Calculated properties

At the DFT (r2SCAN) level, Ba3Al2Ge3 (space group P-62m) shows a total spin moment per formula unit of 0.00 μB.
According to DFT (r2SCAN), trigonal Co3HSi6 (space group P-3m1) has a net moment of 0.00 μB/formula unit.
According to DFT-PBEsol, trigonal CoNb2Ru7 (space group P3m1) (remark: another spin order may be lower) has a magnetic moment of 0.80 μB per formula unit.
According to DFT (r2SCAN), monoclinic Be3V2O8 (beryllium orthovanadate) (space group C2) has a net moment per formula unit of 0.00 μB.